MgGa2O4 [P4122]
functional: r²SCAN
zz component of the Mg electric-field-gradient tensor in its principal axis system: -0.21 ×10²¹ V/m²
EFG asymmetry parameter η at the Mg site: 0.80
abs(CQ) for Mg: 0.989 MHz
highest-frequency Mg NQR line: 0.270 MHz

NbTe2 [Fmm2, orthorhombic]
functional: r²SCAN+rVV10
zz component of the Nb electric-field-gradient tensor in its principal axis system: -7.66 ×10²¹ V/m²
EFG asymmetry parameter η at the Nb site: 0.01
abs(CQ) for Nb: 59.3 MHz
highest-frequency Nb NQR line: 9.88 MHz
zz component of the Te electric-field-gradient tensor in its principal axis system: -11.1 ×10²¹ V/m²
EFG asymmetry parameter η at the Te site: 0.02

Mn3Cr2O8 [C2/m, monoclinic]
functional: r²SCAN+U
zz component of the Cr electric-field-gradient tensor in its principal axis system: 3.54 ×10²¹ V/m²
EFG asymmetry parameter η at the Cr site: 0.10
abs(CQ) for Cr: 12.8 MHz
highest-frequency Cr NQR line: 6.43 MHz

Bi11Sb [Cm]
functional: r²SCAN+rVV10
zz component of the Sb electric-field-gradient tensor in its principal axis system: -5.79 ×10²¹ V/m²
abs(CQ) for Sb: 76.1 MHz
highest-frequency Sb NQR line: 22.8 MHz

Ta8NbMo2 [C2/m]
functional: r²SCAN
zz component of the Nb electric-field-gradient tensor in its principal axis system: 1.11 ×10²¹ V/m²
EFG asymmetry parameter η at the Nb site: 0.14
abs(CQ) for Nb: 8.62 MHz
highest-frequency Nb NQR line: 1.43 MHz
zz component of the Mo electric-field-gradient tensor in its principal axis system: -0.97 ×10²¹ V/m²
EFG asymmetry parameter η at the Mo site: 0.49

AcCrO4Cl [C2/m]
functional: r²SCAN
zz component of the Cl electric-field-gradient tensor in its principal axis system: 2.65 ×10²¹ V/m²
EFG asymmetry parameter η at the Cl site: 0.16
abs(CQ) for Cl: 5.24 MHz
highest-frequency Cl NQR line: 2.63 MHz

Cu2Cr3TiSe8 [R-3m, rhombohedral]
functional: r²SCAN
zz component of the Cu electric-field-gradient tensor in its principal axis system: -0.58 ×10²¹ V/m²
EFG asymmetry parameter η at the Cu site: 0.00
abs(CQ) for Cu: 3.06 MHz
highest-frequency Cu NQR line: 1.53 MHz
zz component of the Cr electric-field-gradient tensor in its principal axis system: 1.23 ×10²¹ V/m²
EFG asymmetry parameter η at the Cr site: 0.15

LiMgInBr6 [P-31c, trigonal]
functional: r²SCAN+rVV10
zz component of the Br electric-field-gradient tensor in its principal axis system: -23.3 ×10²¹ V/m²
EFG asymmetry parameter η at the Br site: 0.89
abs(CQ) for Br: 174 MHz
highest-frequency Br NQR line: 97.7 MHz

C13H16AgBrN2 [P-1, triclinic]
functional: r²SCAN+rVV10
zz component of the Ag electric-field-gradient tensor in its principal axis system: -23.5 ×10²¹ V/m²
EFG asymmetry parameter η at the Ag site: 0.57
zz component of the Br electric-field-gradient tensor in its principal axis system: 15.5 ×10²¹ V/m²
EFG asymmetry parameter η at the Br site: 0.63
abs(CQ) for Br: 116 MHz
highest-frequency Br NQR line: 61.7 MHz

Rb2Ga2Te3 [C2/m, monoclinic]
functional: r²SCAN+rVV10
zz component of the Ga electric-field-gradient tensor in its principal axis system: -7.24 ×10²¹ V/m²
EFG asymmetry parameter η at the Ga site: 0.03
abs(CQ) for Ga: 30.0 MHz
highest-frequency Ga NQR line: 15.0 MHz

Rb2Pu3Se6 [C2/m]
functional: r²SCAN+rVV10
zz component of the Rb electric-field-gradient tensor in its principal axis system: -4.21 ×10²¹ V/m²
EFG asymmetry parameter η at the Rb site: 0.00
abs(CQ) for Rb: 13.6 MHz
highest-frequency Rb NQR line: 6.79 MHz

RhSe [R3m, rhombohedral]
functional: r²SCAN
zz component of the Rh electric-field-gradient tensor in its principal axis system: 6.67 ×10²¹ V/m²
EFG asymmetry parameter η at the Rh site: 0.92
zz component of the Se electric-field-gradient tensor in its principal axis system: -3.79 ×10²¹ V/m²
EFG asymmetry parameter η at the Se site: 0.08

HfRh4Zn2In [P4/mmm, tetragonal]
functional: r²SCAN
zz component of the In electric-field-gradient tensor in its principal axis system: 0.45 ×10²¹ V/m²
EFG asymmetry parameter η at the In site: 0.00
abs(CQ) for In: 8.36 MHz
highest-frequency In NQR line: 1.39 MHz

AgMg3Se4 [Pm-3m, cubic]
functional: r²SCAN
zz component of the Ag electric-field-gradient tensor in its principal axis system: 0.00 ×10²¹ V/m²
zz component of the Mg electric-field-gradient tensor in its principal axis system: -0.04 ×10²¹ V/m²

ScPdSn4 [I4/mcm]
functional: r²SCAN
zz component of the Sc electric-field-gradient tensor in its principal axis system: -2.26 ×10²¹ V/m²
EFG asymmetry parameter η at the Sc site: 0.00
abs(CQ) for Sc: 12.0 MHz
highest-frequency Sc NQR line: 2.58 MHz
zz component of the Pd electric-field-gradient tensor in its principal axis system: -1.36 ×10²¹ V/m²
EFG asymmetry parameter η at the Pd site: 0.00

Rb3Na2RhF9 [P-3m1, trigonal]
functional: r²SCAN
zz component of the Na electric-field-gradient tensor in its principal axis system: 0.27 ×10²¹ V/m²
EFG asymmetry parameter η at the Na site: 0.01
abs(CQ) for Na: 0.669 MHz
highest-frequency Na NQR line: 0.334 MHz
zz component of the Rh electric-field-gradient tensor in its principal axis system: -26.3 ×10²¹ V/m²
EFG asymmetry parameter η at the Rh site: 0.04

V4Rh5 [I4/mmm, tetragonal]
functional: r²SCAN
zz component of the V electric-field-gradient tensor in its principal axis system: -1.45 ×10²¹ V/m²
EFG asymmetry parameter η at the V site: 0.80
abs(CQ) for V: 1.82 MHz
highest-frequency V NQR line: 0.364 MHz

CaRh3Si7 [R-3c, rhombohedral]
functional: r²SCAN
zz component of the Ca electric-field-gradient tensor in its principal axis system: 1.56 ×10²¹ V/m²
EFG asymmetry parameter η at the Ca site: 0.00
abs(CQ) for Ca: 1.54 MHz
highest-frequency Ca NQR line: 0.329 MHz
zz component of the Rh electric-field-gradient tensor in its principal axis system: -4.24 ×10²¹ V/m²
EFG asymmetry parameter η at the Rh site: 0.25

GdYO3 [Pnma, orthorhombic]
functional: r²SCAN
zz component of the Gd electric-field-gradient tensor in its principal axis system: -23.0 ×10²¹ V/m²
EFG asymmetry parameter η at the Gd site: 0.81
abs(CQ) for Gd: 707 MHz
highest-frequency Gd NQR line: 391 MHz
zz component of the Y electric-field-gradient tensor in its principal axis system: 7.37 ×10²¹ V/m²
EFG asymmetry parameter η at the Y site: 0.54

Cd(NH3)2I2 [C2/m, monoclinic]
functional: r²SCAN+rVV10
zz component of the Cd electric-field-gradient tensor in its principal axis system: -17.3 ×10²¹ V/m²
EFG asymmetry parameter η at the Cd site: 0.02
zz component of the N electric-field-gradient tensor in its principal axis system: -5.10 ×10²¹ V/m²
EFG asymmetry parameter η at the N site: 0.03
abs(CQ) for N: 2.52 MHz
highest-frequency N NQR line: 1.91 MHz

Fr2SnCl4 [I4/mmm, tetragonal]
functional: r²SCAN+rVV10
zz component of the Fr electric-field-gradient tensor in its principal axis system: -5.27 ×10²¹ V/m²
EFG asymmetry parameter η at the Fr site: 0.00
zz component of the Sn electric-field-gradient tensor in its principal axis system: 0.124 ×10²¹ V/m²
EFG asymmetry parameter η at the Sn site: 0.00

SrCaYRuO6 [Pc, monoclinic]
functional: r²SCAN
zz component of the Sr electric-field-gradient tensor in its principal axis system: -4.90 ×10²¹ V/m²
EFG asymmetry parameter η at the Sr site: 0.22
abs(CQ) for Sr: 36.1 MHz
highest-frequency Sr NQR line: 6.00 MHz
zz component of the Ca electric-field-gradient tensor in its principal axis system: -2.17 ×10²¹ V/m²
EFG asymmetry parameter η at the Ca site: 0.39

ilmenite-type CaSnO3
functional: r²SCAN
zz component of the O electric-field-gradient tensor in its principal axis system: -5.70 ×10²¹ V/m²
EFG asymmetry parameter η at the O site: 1
abs(CQ) for O: 3.53 MHz
highest-frequency O NQR line: 0.934 MHz

NiV2O6 [P4_2/mnm, tetragonal]
functional: r²SCAN+U
zz component of the Ni electric-field-gradient tensor in its principal axis system: -1.02 ×10²¹ V/m²
EFG asymmetry parameter η at the Ni site: 0.87
abs(CQ) for Ni: 3.98 MHz
highest-frequency Ni NQR line: 2.23 MHz
zz component of the V electric-field-gradient tensor in its principal axis system: 3.07 ×10²¹ V/m²
EFG asymmetry parameter η at the V site: 0.45